Simulation summary

Crystal, Space group, Theory, Result
C₁₆H₁₉ClO₂S, "P-1, triclinic", r²SCAN+rVV10, distance between the nearest carbon and hydrogen atoms 1.08 Å; NN C–C separation 1.36 Å; distance between the nearest carbon and oxygen atoms 1.37 Å; distance between the nearest oxygen and sulfur atoms 1.50 Å; distance between the nearest carbon and chlorine atoms 1.74 Å
Bi3O4F, R-3m, r2SCAN, distance between the nearest bismuth and oxygen atoms 2.12 Å; distance between the nearest bismuth and fluorine atoms 2.80 Å
Sr2CuP2, C2/m, r2SCAN, NN P–P separation 2.29 Å; distance between the nearest copper and phosphorus atoms 2.32 Å; distance between the nearest strontium and phosphorus atoms 3.06 Å
Al2 Ba1 O6 Ti1, "C2/c, monoclinic", r2SCAN, distance between the nearest titanium and oxygen atoms 1.81 Å; distance between the nearest aluminum and oxygen atoms 1.82 Å; distance between the nearest barium and oxygen atoms 2.67 Å